Computed values

crystal; symmetry; system; functional; remark; result
Ga4ZnAs4S; R3m, No. 160; Si atom occupying a Ga lattice site, 3a position (0, 0, 0.6), optimal growth conditions for forming this defect; r2SCAN with HSE06 band edges; -; "ΔE_f(q = +1) with the Fermi energy at the VBM -0.57 eV; ΔE_f(q = 0) with the Fermi energy at the VBM 0.85 eV"
cubic Dy2O3; -; Zn atom occupying a Dy lattice site, 8a position (0, 0, 0), optimal growth conditions for forming this defect; r2SCAN with HSE06 band edges; -; ΔE_f(q = -1) with the Fermi energy at the VBM 3.81 eV
YSbSe3; P21/m, No. 11; Mg atom occupying an Y lattice site, growth conditions giving the lowest defect formation energy; r2SCAN+rVV10 with HSE06 band edges; -; "ΔE_f(q = 0) with the Fermi energy at the VBM 0.63 eV; ΔE_f(q = -1) with the Fermi energy at the VBM 0.67 eV"
monoclinic ScSr2SbO6; -; missing Sb atom, growth conditions giving the lowest defect formation energy; r2SCAN with HSE06 band edges; further charges may be stable; "ΔE_f(q = +3) with the Fermi energy at the VBM 1.84 eV; ΔE_f(q = +2) with the Fermi energy at the VBM 3.88 eV; ΔE_f(q = +1) with the Fermi energy at the VBM 5.78 eV; ΔE_f(q = 0) with the Fermi energy at the VBM 7.31 eV; ΔE_f(q = -1) with the Fermi energy at the VBM 9.00 eV; ΔE_f(q = -2) with the Fermi energy at the VBM 11.40 eV"